When the (001) surface plane of Sn2 Sr1 Zn2 (space group P21/m) (top layer Sr, then Sn) is calculated with r2SCAN, the work function φ is 2.33 eV.